DFT results

HSE12+SOC predicts that Au2NiSn (#160) has a unit-cell volume (hexagonal axes, 12 atoms) of 216.4 Å³ and a volume per atom of 18.04 Å³.

PET-OMat-S (machine-learned potential) gives Cr2ZrCN2 (I4mm) a unit cell volume (12 atoms) of 123.4 Å³ and a volume per atom of 10.28 Å³.

rSCAN gives HgPb3S2Se2 (#25) a conventional cell volume (Z = 1) of 218.5 Å³ and a volume per atom of 27.31 Å³.

r²SCAN predicts that V4Mo5Cr (#123) has a unit-cell volume (Z = 1) of 141.4 Å³.

PET-OMAD-S+D3(BJ) (machine-learned potential) predicts that C4Cl4S3 (P-1) has a unit-cell volume (22 atoms) of 418.4 Å³.

r²SCAN predicts that LaEu2F7 (Imm2) has a unit cell volume (20 atoms) of 294.4 Å³.

GGA-PBE gives Ba3Mn2Sb2F4 (#139) a unit cell volume (22 atoms) of 513.3 Å³ and a volume per atom of 23.33 Å³.

r²SCAN predicts that Ba3Cr2H12 (P-3m1) has a unit cell volume of 235.6 Å³ and a number of atoms in the cell of 17.

AM05 gives Ti2MoGa2 (C2/m) a conventional cell volume (10 atoms) of 152.5 Å³.

r²SCAN gives SrPb2O2Se (#11) a volume of the unit cell (Z = 2) of 282.5 Å³.

HSE gives Hf2N (#58) a unit cell volume (6 atoms) of 92.11 Å³.

GGA-PBEsol predicts that Co3PbN (Pm-3m) has a unit cell volume of 57.47 Å³ and a number of formula units Z of 1.

LDA gives GaAlInB2N5 (#8) a unit cell volume of 184.5 Å³ and a number of atoms in the cell of 20.

PBE+D3(BJ) gives Ga2SeS (#187) a unit cell volume of 183.3 Å³ and a number of formula units Z of 2.

r2SCAN+rVV10 gives Hf4HgC3Bi2 (#164) a unit cell volume (10 atoms) of 185.6 Å³.

HISS predicts that Ru2CuAl3 (#65) has a conventional cell volume of 155.0 Å³ and a number of formula units Z of 2.

MS0 predicts that NaTlFe2S4 (Cm) (remark: not the ground state; doubtful) has a unit-cell volume of 344.4 Å³, a number of formula units Z of 2 and a volume per atom of 21.52 Å³.

r2SCAN+rVV10 gives CrNb4S8 (R3m) a volume of the unit cell (hexagonal axes) of 700.0 Å³ and a number of formula units Z of 3.

r2SCAN+rVV10 predicts that LiTaO3 (#167) has a cell volume V (hexagonal axes) of 315.6 Å³ and a number of atoms in the cell of 30.

GGA-PBEsol predicts that HgCdOSe (#156) has a volume of the conventional unit cell of 88.03 Å³, a number of formula units Z of 1 and a volume per atom of 22.01 Å³.

r²SCAN predicts that Ba2SrCa3As6 (#155) has a unit cell volume (hexagonal axes, Z = 3) of 1104 Å³.

GGA-PBEsol gives FeRhPdNi (#47) a conventional cell volume of 50.83 Å³ and a number of formula units Z of 1.

r²SCAN predicts that TaWMo2 (#225) has a unit cell volume of 258.6 Å³ and a number of atoms in the cell of 16.

PET-OMat-S (machine-learned potential) predicts that Sr2RhCoSi2 (#115) has a unit cell volume of 144.8 Å³ and a number of atoms in the cell of 6.